Simulation summary

Within PBEsol, MnTiF₆ (P1̄) is found to have a net moment of 0.00 μB/formula unit. Within r2SCAN, CrRh₆Au (P4/mmm) (remark: another spin order may be lower) is found to have a net moment of 0.78 μB/formula unit. Within TASK, FeRh2In (P4/mmm) (remark: other calculations of this phase find no net moment) is found to have a net moment of 4.69 μB/formula unit. Within r2SCAN+rVV10, LuAl (Pbcm) is found to have a net moment of 0.00 μB/formula unit. Within PBEsol, Ti4Ta5W4Al3 (Fm-3m) is found to have a net moment of 0.00 μB/formula unit. Mn₂W₃Sn (Cmmm) was studied in PBEsol+SOC (remark: doubtful: the result may owe much to the strain of another method's geometry; another spin order may be lower), where its net moment equals 2.21 μB/formula unit. Ce₃Au₆Sn₅ (Pmmn) was studied in r2SCAN, where its net moment equals 1.14 μB/formula unit. Within r2SCAN, Pt7Ni4 (P-1) is found to have a net moment of 6.27 μB/formula unit. Within r2SCAN, Ag2PdO2 (Immm) is found to have a net moment of 0.00 μB/formula unit. Within r2SCAN+rVV10, ScCr2As2 (P-3m1) is found to have a net moment of 0.00 μB/formula unit. NaFeTc₂O₆ (R3) was studied in r2SCAN+U, where its net moment equals 5.0 μB/formula unit. ZrMo₂O₈ (C2) was studied in r2SCAN+rVV10, where its net moment equals 0.00 μB/formula unit. LaAsTe (P4/nmm) was studied in r2SCAN+rVV10, where its net moment equals 0.00 μB/formula unit. Within r2SCAN, Ag₂GaBO₄ (I4̄) is found to have a net moment of 0.00 μB/formula unit. Within r2SCANh, PbF₂ (P4/nmm) is found to have a net moment of 0.00 μB/formula unit. LaThSbS (R3m) was studied in rev-vdW-DF2, where its net moment equals 0.00 μB/formula unit. Within LDA, YVGe (P4/nmm) is found to have a net moment of 0.00 μB/formula unit. NaPF₆ (P4₂/mcm) was studied in r2SCAN, where its net moment equals 0.00 μB/formula unit. Within r2SCAN, InAl₃O₆ (R3) is found to have a net moment of 0.00 μB/formula unit. Ni9Sb4As6 (P21/m) was studied in r2SCAN, where its net moment equals 0.00 μB/formula unit. Within r2SCAN, Bi₂MoO₆ (Pca2₁) is found to have a net moment of 0.00 μB/formula unit. Within r2SCAN, Rb2ScInO4 (P-3m1) is found to have a net moment of 0.00 μB/formula unit. ReHfSe₄ (Cmmm) was studied in r2SCAN+rVV10 (remark: another spin order may be lower), where its net moment equals 1.81 μB/formula unit. Within r2SCAN, MnFe₂Ni (P4mm) (remark: another spin order may be lower) is found to have a net moment of 9.87 μB/formula unit. Within r2SCAN, Mn₄OsIrPd₄ (Amm2) (remark: the magnetic order is undecided) is found to have a net moment of 0.71 μB/formula unit. Cs₇PdP (Cmcm) was studied in r2SCAN, where its net moment equals 0.00 μB/formula unit. Within vdW-DF, CoNi₃Fe₂ (P2/m) (remark: another spin order may be lower) is found to have a net moment of 8.73 μB/formula unit. Within PBEsol, LiGaH4 (I-42m) is found to have a net moment of 0.00 μB/formula unit. Within PBEsol, Er₂CuAl₃ (R3̄m) (remark: other calculations of this phase find no net moment) is found to have a net moment of 4.93 μB/formula unit. cubic GaSb was studied in r2SCAN+rVV10, where its net moment equals 0.00 μB/formula unit. Within r2SCAN, SrAcZn₂ (Fm3̄m) is found to have a net moment of 0.00 μB/formula unit. Within PBE+U, SrV4Au3O12 (P-1) (remark: another spin order may be lower) is found to have a net moment of 1.0 μB/formula unit.